{"compound": "Ga₂PSb(112̄0) slab", "space_group": "No. 156", "system": "8.1 Å film", "method": "r2SCAN+rVV10", "surface formation energy [J/m²]": 0.6}
{"compound": "Zn6SbAs3", "space_group": "Ia-3", "system": "(111) surface", "method": "r2SCAN+rVV10", "surface formation energy [J/m²]": 0.5}
{"compound": "K₂MoTe₂ (potassium molybdenum telluride)", "space_group": "No. 64", "system": "(100) slab", "method": "r²SCAN", "surface formation energy [J/m²]": 0.1}
{"compound": "Ga₃AsS₃(112̄) slab", "space_group": "No. 8", "method": "r2SCAN+rVV10", "surface formation energy [J/m²]": 0.7}
{"compound": "DyNi2Ge2", "space_group": "I4/mmm", "system": "(101) surface, ending in half a plane of Dy over Ni", "method": "r²SCAN", "surface formation energy [J/m²]": 1.6}
{"compound": "Li4Ba3As4", "space_group": "Immm", "system": "(110) surface", "method": "r²SCAN", "remark": "may be polar", "surface formation energy [J/m²]": 0.8}
{"compound": "Pb7Bi4Se13", "space_group": "C2/m", "system": "(11-1) surface", "method": "r2SCAN+rVV10", "surface formation energy [J/m²]": 0.5}
{"compound": "La₂CF₂(011̄1) slab", "space_group": "No. 164", "system": "F termination above La", "method": "r²SCAN", "surface formation energy [J/m²]": 0.6}
{"compound": "U-Ni-In compound U₂Ni₂In", "space_group": "No. 127", "system": "(100) slab, 7.4 Å film", "method": "DFT-LDA", "surface formation energy [J/m²]": 1.9}
{"compound": "Li₂Ba₂CdTe₂SeF₂(105) slab", "space_group": "No. 44", "method": "r²SCAN", "remark": "may be polar", "surface formation energy [J/m²]": 0.4}
{"compound": "Sr-Mg-La compound SrMg₃La₂", "space_group": "No. 123", "system": "(110) slab, 5.6 Å film", "method": "HSE", "remark": "doubtful: it includes the strain energy of another functional's geometry", "surface formation energy [J/m²]": 0.7}
{"compound": "Sr4Mn3O10", "space_group": "Cmce", "system": "(100) surface, ending in half a plane of O over 2 O and Sr4Mn3O4", "method": "r2SCAN+U", "surface formation energy [J/m²]": 1.2}
{"compound": "NiPd₅P (nickel palladium phosphide)", "space_group": "No. 123", "system": "(100) slab", "method": "r²SCAN", "surface formation energy [J/m²]": 1.6}
{"compound": "NaCoNi₂O₆ (sodium cobalt nickel oxide)", "space_group": "No. 12", "system": "(010) slab, 12.5 Å film", "method": "SevenNet-l3i5 (machine-learned potential)", "surface formation energy [J/m²]": 1.0}
{"compound": "MgSnP2", "space_group": "I-42d", "system": "(100) surface", "method": "r2SCAN+rVV10", "surface formation energy [J/m²]": 1.0}
{"compound": "K₂SeCl₄(301) slab", "space_group": "No. 139", "method": "r2SCAN+rVV10", "surface formation energy [J/m²]": 0.2}